Calculated properties

Task: estimate the DFT (LDA) result for manganese monoxide (MnO) in #131 (remark: not the ground state).
Answer: net magnetic moment 2.81 μB/formula unit

Task: estimate the r2SCAN+U result for Mn₇NiCu₄O₁₆ in #20 (remark: the magnetic order is undecided).
Answer: magnetic moment 21.0 μB/formula unit